At the DFT (r2SCAN) level, the rubidium mercury fluoride Rb₂HgF₈ in C2/m, no. 12 shows an unsigned on-site spin magnetic moment (Hg, w/ SOC) of 0.57 μ_B.
At the DFT (r2SCAN) level, neptunium disilicide in I4₁/amd, no. 141 shows an unsigned on-site spin magnetic moment (Np, w/ SOC) of 3.37 μ_B.